Calculated properties

Crystal & Space group & Method & Result \\
\hline
YTiAu2Ge2 & P3m1 & PBEsol & cell volume V 110.8 Å³; number of formula units Z 1; volume per atom 18.46 Å³ \\
Bi3AsS3 & P21/m & HSE06 & cell volume V 396.4 Å³; number of formula units Z 2 \\
Nb10CuRh & C2/m & HSE06 & cell volume V (24 atoms) 406.9 Å³ \\
InScB2O6 & R-3, rhombohedral & HSE06 & cell volume V (hexagonal axes) 307.2 Å³; number of atoms in the cell 30; volume per atom 10.24 Å³ \\
CoAuSi2 (cobalt gold silicide) & Pmn21, orthorhombic & PBEsol & cell volume V 110.5 Å³; number of formula units Z 2 \\
GdFeO3-type VYO3 & - & PBE & cell volume V (Z = 4) 226.6 Å³; volume per atom 11.33 Å³ \\
TiTaC2 & P4mm & BEEF-vdW & cell volume V (Z = 3) 129.0 Å³ \\
AgBiI4 & Imma & r²SCAN & cell volume V 966.6 Å³; number of atoms in the cell 24 \\
Cu2TiO3 & C2/m & r²SCAN & cell volume V 338.4 Å³; number of formula units Z 4; volume per atom 14.10 Å³ \\
NaScH4 (sodium scandium hydride) & Cmcm, orthorhombic & r²SCAN & cell volume V (24 atoms) 282.3 Å³; volume per atom 11.76 Å³ \\
Cd2PCl & P3m1, trigonal & PBEsol & cell volume V (4 atoms) 108.3 Å³ \\
YNbN2 & Pnma & PBEsol & cell volume V 196.7 Å³; number of atoms in the cell 16; volume per atom 12.30 Å³ \\
NaAuHfO3 & C2/m & r²SCAN & cell volume V (24 atoms) 354.2 Å³ \\
Cu2SeTe & I-42d & PET-MAD-S 1.6 (machine-learned potential) & cell volume V (16 atoms) 358.4 Å³; volume per atom 22.40 Å³ \\
CoNi2Si6 & P-3m1 & PBE & cell volume V 118.0 Å³; number of atoms in the cell 9 \\
Li2HgBr4 (lithium mercury bromide) & I-4, tetragonal & SCAN+rVV10 & cell volume V 389.1 Å³; number of atoms in the cell 14 \\
AuSn2Sb2 & C222 & SevenNet-l3i5 (machine-learned potential) & cell volume V (Z = 4) 532.0 Å³; volume per atom 26.60 Å³ \\
elemental selenium (Se) & Cmme, orthorhombic & r2SCAN+D3(BJ) & cell volume V 237.3 Å³; number of atoms in the cell 8; volume per atom 29.66 Å³ \\
CuAu-ordered Ga2PAs & - & GFN1-xTB (tight binding) & cell volume V 92.64 Å³; number of formula units Z 1; volume per atom 23.16 Å³ \\
Ti3Cr3Al2C4 (titanium chromium aluminum carbide) & P-3m1, trigonal & SevenNet-l3i5 (machine-learned potential) & cell volume V (Z = 1) 139.8 Å³ \\
Cs2GeCl4Br2 & I4/mmm, tetragonal & LDA & cell volume V (18 atoms) 509.1 Å³ \\
ScTi3Sb4 (scandium titanium antimonide) & P63/mmc, hexagonal & r2SCAN+rVV10 & cell volume V 363.0 Å³; number of atoms in the cell 16 \\
Ga5N2As3 & I-4m2, tetragonal & optB88-vdW & cell volume V 367.9 Å³; number of atoms in the cell 20; volume per atom 18.39 Å³ \\
wurtzite InN & P63mc & PET-MAD-S 1.6 (machine-learned potential) & cell volume V 62.19 Å³; number of atoms in the cell 4; volume per atom 15.55 Å³ \\
NaCaSb (sodium calcium antimonide) & Pnma, orthorhombic & r²SCAN & cell volume V (12 atoms) 378.2 Å³ \\
LaAuSb2 & P4/nmm & r2SCAN+rVV10 & cell volume V (Z = 2) 208.5 Å³; volume per atom 26.06 Å³ \\
Cd3HgSe4 (cadmium mercury selenide) & P-43m, cubic & Stillinger-Weber (force field) & cell volume V 222.4 Å³; number of formula units Z 1 \\
SnSi3 & C2/m & r2SCAN0 & cell volume V 369.4 Å³; number of formula units Z 4 \\
B3NO6 & C2 & r²SCAN & cell volume V 1433 Å³; number of formula units Z 8 \\
Y2RuPt3Ga4 & P-4m2 & r²SCAN & cell volume V (Z = 1) 182.4 Å³ \\
anatase HfO2 & I41/amd & optB88-vdW & cell volume V (Z = 4) 166.8 Å³; volume per atom 13.90 Å³ \\
Hg2SnPbAs4 (mercury tin lead arsenide) & I-42m, tetragonal & r2SCAN+SOC & cell volume V (16 atoms) 465.5 Å³ \\